Simulation summary

We ran r²SCAN on LaNi<sub>2</sub>Al<sub>5</sub> (Immm) and found that its 5d-projected electron count per La site in the occupied bands is 2.2, its band center ε_5d − E<sub>F</sub> of occupied La states is -2.40 eV, its 4f-projected electron count per La site in the occupied bands is 0.2, its band center ε_4f − E<sub>F</sub> of occupied La states is -1.56 eV, its 3d-projected electron count per Ni site in the occupied bands is 8.9 and its band center ε_3d − E<sub>F</sub> of occupied Ni states is -2.45 eV. When KMgCuTe<sub>2</sub> (P2/c) is calculated with r²SCAN (remark: doubtful: it includes the strain energy of another functional's geometry), the E<sub>f</sub> is -0.80 eV atom⁻¹.